Computed values

DFT (r2SCAN) predicts that tetragonal ordered Mg0.75Zn0.25Zr3 in P4/mmm, tetragonal has a colour CIELAB (L*) of 80, a colour CIELAB (a*) of 1, a colour CIELAB (b*) of 4 and a colour CIELAB (C*) of 4.

DFT (r2SCAN) gives orthorhombic intermetallic Mg8PtIn2 in Immm, orthorhombic a colour CIELAB (L*) of 89, a colour CIELAB (a*) of -1, a colour CIELAB (b*) of -1 and a colour CIELAB (C*) of 1.

DFT (r2SCAN) predicts that SrMg4Sn3 in P4/mmm has a colour CIELAB (L*) of 79, a colour CIELAB (a*) of -2, a colour CIELAB (b*) of -4 and a colour CIELAB (C*) of 5.

DFT (r2SCAN) gives orthorhombic intermetallic Mg6GaSn in Amm2, orthorhombic a colour CIELAB (L*) of 93, a colour CIELAB (a*) of 0.00, a colour CIELAB (b*) of 0.00 and a colour CIELAB (C*) of 0.00.

DFT (r2SCAN) gives cubic LaOs4Sb12 (lanthanum osmium antimonide) in Im-3, cubic a colour CIELAB (L*) of 76, a colour CIELAB (a*) of 1, a colour CIELAB (b*) of -3 and a colour CIELAB (C*) of 3.

DFT (r2SCAN) predicts that rhombohedral LaCoSi2 (lanthanum cobalt silicide) in R-3m, rhombohedral has a colour CIELAB (L*) of 72, a colour CIELAB (a*) of -5, a colour CIELAB (b*) of 1 and a colour CIELAB (C*) of 6.

DFT (r2SCAN) predicts that orthorhombic intermetallic CaLaRhCu in Amm2, orthorhombic has a colour CIELAB (L*) of 78, a colour CIELAB (a*) of 2, a colour CIELAB (b*) of 8 and a colour CIELAB (C*) of 8.

DFT (r2SCAN) predicts that Ca8NiAu2 in C2/m has a colour CIELAB (L*) of 85, a colour CIELAB (a*) of -1, a colour CIELAB (b*) of 2 and a colour CIELAB (C*) of 2.

DFT (r2SCAN) predicts that tetragonal Ca2Pt4Si3As in P-4m2, tetragonal has a colour CIELAB (L*) of 80, a colour CIELAB (a*) of 3, a colour CIELAB (b*) of 8 and a colour CIELAB (C*) of 8.

DFT (r2SCAN) gives Mg6Pt2Ga in Immm a colour CIELAB (L*) of 90, a colour CIELAB (a*) of -1, a colour CIELAB (b*) of 5 and a colour CIELAB (C*) of 5.

DFT (r2SCAN) predicts that HfNiIrAl in F-43m has a colour CIELAB (L*) of 69, a colour CIELAB (a*) of 2, a colour CIELAB (b*) of 3 and a colour CIELAB (C*) of 4.

DFT (r2SCAN) predicts that SrCaRu2Si4 in Pm has a colour CIELAB (L*) of 70, a colour CIELAB (a*) of 0.00, a colour CIELAB (b*) of -2 and a colour CIELAB (C*) of 2.

DFT (r2SCAN) predicts that tetragonal La2Rh4BiAs3 (lanthanum rhodium bismuth arsenide) in P-4m2, tetragonal has a colour CIELAB (L*) of 73, a colour CIELAB (a*) of 2, a colour CIELAB (b*) of 3 and a colour CIELAB (C*) of 3.

DFT (r2SCAN) gives cubic intermetallic MoRh7 in Fm-3m, cubic a colour CIELAB (L*) of 90, a colour CIELAB (a*) of 0.00, a colour CIELAB (b*) of 1 and a colour CIELAB (C*) of 1.

DFT (r2SCAN) predicts that orthorhombic Nb3AlN (niobium aluminum nitride) in Cmcm, orthorhombic has a colour CIELAB (L*) of 79, a colour CIELAB (a*) of 0.00, a colour CIELAB (b*) of 2 and a colour CIELAB (C*) of 2.

DFT (r2SCAN) predicts that cubic Ba4CuSb3O12 in Im-3m, cubic has a colour CIELAB (L*) of 42, a colour CIELAB (a*) of -2, a colour CIELAB (b*) of -7 and a colour CIELAB (C*) of 7.

DFT (r2SCAN) gives tetragonal La2AgAu4Si3 (lanthanum silver gold silicide) in P-4m2, tetragonal a colour CIELAB (L*) of 77, a colour CIELAB (a*) of -1, a colour CIELAB (b*) of 3 and a colour CIELAB (C*) of 3.

DFT (r2SCAN) gives CoRhPd in Cmcm a colour CIELAB (L*) of 86, a colour CIELAB (a*) of 1, a colour CIELAB (b*) of -1 and a colour CIELAB (C*) of 1.

r2SCAN+rVV10 gives tetragonal ordered YTe0.8Se0.2 in I4/mmm, tetragonal a colour CIELAB (L*) of 60, a colour CIELAB (a*) of 18, a colour CIELAB (b*) of 18 and a colour CIELAB (C*) of 26.

DFT (r2SCAN) predicts that monoclinic La4Ru3C5 (lanthanum ruthenium carbide) in C2/m, monoclinic has a colour CIELAB (L*) of 73, a colour CIELAB (a*) of 2, a colour CIELAB (b*) of 1 and a colour CIELAB (C*) of 3.

DFT (r2SCAN) predicts that hexagonal ScFe4B (scandium iron boride) in P6/mmm, hexagonal has a colour CIELAB (L*) of 80, a colour CIELAB (a*) of 1, a colour CIELAB (b*) of 4 and a colour CIELAB (C*) of 4.

DFT (r2SCAN) predicts that orthorhombic YRh5As2 (yttrium rhodium arsenide) in Immm, orthorhombic has a colour CIELAB (L*) of 80, a colour CIELAB (a*) of -1, a colour CIELAB (b*) of 1 and a colour CIELAB (C*) of 1.

r2SCAN+rVV10 gives rhombohedral ordered YTe0.75S0.25 in R-3m, rhombohedral a colour CIELAB (L*) of 61, a colour CIELAB (a*) of 20, a colour CIELAB (b*) of 21 and a colour CIELAB (C*) of 29.

DFT (r2SCAN) gives orthorhombic intermetallic Ag3Zn4In in Pmma, orthorhombic a colour CIELAB (L*) of 91, a colour CIELAB (a*) of 0.00, a colour CIELAB (b*) of -1 and a colour CIELAB (C*) of 1.

r2SCAN+rVV10 gives monoclinic La6GeSi2Br3 in C2/m, monoclinic a colour CIELAB (L*) of 61, a colour CIELAB (a*) of 2, a colour CIELAB (b*) of -7 and a colour CIELAB (C*) of 7.

r2SCAN+rVV10 predicts that monoclinic Y6PtTe5 (yttrium platinum telluride) in C2/m, monoclinic has a colour CIELAB (L*) of 58, a colour CIELAB (a*) of 3, a colour CIELAB (b*) of -1 and a colour CIELAB (C*) of 3.

DFT (r2SCAN) predicts that tetragonal TiNbSn2Sb2 (titanium niobium tin antimonide) in P4mm, tetragonal has a colour CIELAB (L*) of 77, a colour CIELAB (a*) of 1, a colour CIELAB (b*) of -3 and a colour CIELAB (C*) of 3.

r2SCAN+rVV10 predicts that monoclinic Au4GeBi5 in C2/m, monoclinic has a colour CIELAB (L*) of 87, a colour CIELAB (a*) of 0.00, a colour CIELAB (b*) of 3 and a colour CIELAB (C*) of 3.

DFT (r2SCAN) predicts that tetragonal intermetallic Pd9PtAl2 in P4/mmm, tetragonal has a colour CIELAB (L*) of 84, a colour CIELAB (a*) of 1, a colour CIELAB (b*) of 4 and a colour CIELAB (C*) of 4.

DFT (r2SCAN) gives monoclinic HfZrNiSi2 (hafnium zirconium nickel silicide) in C2/m, monoclinic a colour CIELAB (L*) of 75, a colour CIELAB (a*) of 1, a colour CIELAB (b*) of 5 and a colour CIELAB (C*) of 5.

DFT (r2SCAN) predicts that monoclinic Sc3CSeF in P21/m, monoclinic has a colour CIELAB (L*) of 61, a colour CIELAB (a*) of -6, a colour CIELAB (b*) of -2 and a colour CIELAB (C*) of 6.

DFT (r2SCAN) predicts that tetragonal intermetallic La3YMg4 in P4/mmm, tetragonal has a colour CIELAB (L*) of 80, a colour CIELAB (a*) of 6, a colour CIELAB (b*) of 0.00 and a colour CIELAB (C*) of 6.